PBEsol predicts that CsLiCrO4 [F-43m, #216] has a unit cell volume of 540.8 Å³ and a number of atoms in the cell of 28. PBEsol predicts that NbSiC2 [P63mc] has a unit cell volume (Z = 2) of 97.41 Å³. r²SCAN predicts that Y4GaTe3 [Cmcm, #63] has a unit-cell volume of 892.5 Å³, a number of atoms in the cell of 32 and a volume per atom of 27.89 Å³. LDA predicts that AgNiPCl [R3m, #160] has a unit cell volume (hexagonal axes, 12 atoms) of 189.8 Å³. HSE06+D3 predicts that gray As has a cell volume V (hexagonal axes, 6 atoms) of 120.8 Å³ and a volume per atom of 20.14 Å³. r²SCAN+rVV10 gives Ba2YInS5 [Cmc21] a cell volume (36 atoms) of 954.4 Å³. r²SCAN gives Ru6CoAu [Pm-3, #200] a volume of the conventional unit cell of 113.0 Å³ and a number of atoms in the cell of 8. PBE+U predicts that Co3SnP4O16 [Pm, #6] has a cell volume of 288.0 Å³, a number of atoms in the cell of 24 and a volume per atom of 12.00 Å³. PET-OMat (a learned potential that was trained on PBE), at its own relaxed structure and not DFT's predicts that MnP-type PdGe [Pnma, #62] has a volume of the conventional unit cell of 133.0 Å³ and a number of formula units Z of 4. r²SCAN gives Y2Zn2TaN5 [C2/m, #12] a unit cell volume of 261.0 Å³, a number of formula units Z of 2 and a volume per atom of 13.05 Å³. r²SCAN gives Pb2ZnHgTe4 [P2/m, #10] a cell volume V of 241.3 Å³ and a number of formula units Z of 1. PET-OMat-S (machine-learned potential) predicts that cubic perovskite SrHfO3 has a unit cell volume (Z = 1) of 70.86 Å³. LDA gives InYSn2 [P4/mmm, #123] a cell volume of 95.73 Å³ and a number of atoms in the cell of 4. HSEsol gives MgBeH4 [Pnma, #62] a unit cell volume of 206.4 Å³, a number of formula units Z of 4 and a volume per atom of 8.600 Å³. r²SCAN gives HfPdAu6 [C2/m, #12] a volume of the unit cell of 278.7 Å³ and a number of formula units Z of 2. r²SCAN predicts that SiGe [Pmma, #51] has a unit cell volume of 85.33 Å³ and a number of formula units Z of 2. r²SCAN+rVV10 predicts that KICl2 [Pbca] has a unit-cell volume (Z = 4) of 506.1 Å³. MACE-MPA-0 (machine-learned potential) gives SrNi3O4 [P4/mmm, #123] a volume of the conventional unit cell of 116.8 Å³ and a number of atoms in the cell of 8. LDA gives HgCd4Se2Te3 [R3m, #160] a unit cell volume (hexagonal axes) of 908.5 Å³ and a number of formula units Z of 3. PET-OMat-S (machine-learned potential) predicts that SrZnInCd2 [C2, #5] has a unit cell volume of 260.3 Å³, a number of atoms in the cell of 10 and a volume per atom of 26.03 Å³. r²SCAN gives CaCu2S2 [P-3m1, #164] a unit cell volume of 85.45 Å³ and a number of formula units Z of 1. rVV10 gives Ti2Co [I4/mcm, #140] a unit cell volume of 179.8 Å³ and a number of formula units Z of 4. PBE predicts that zinc-blende Sn0.5Ge0.5 has a unit cell volume (8 atoms) of 242.5 Å³. r²SCAN predicts that Ti2WCu6 [P6/mmm, #191] has a unit-cell volume (9 atoms) of 115.9 Å³ and a volume per atom of 12.88 Å³.